compound  symmetry  system  theory  result
CdAg2SiS4  #31  Ti replacing Ag  the study of a defect (r2SCAN, along one configuration coordinate)  FWHM of the defect emission band at 300 K 0.31 eV; Huang–Rhys parameter S of the defect center 7.6
zinc-blende InP  F-43m  Cu on In's site  the study of a defect (r2SCAN+rVV10, along one configuration coordinate)  FWHM of the defect emission band at 300 K 0.15 eV
GaAgTeS  #9  Si replacing S  the study of a defect (r2SCAN+rVV10, along one configuration coordinate)  FWHM of the defect emission band at 300 K 0.20 eV; Huang–Rhys parameter S of the defect center 6.8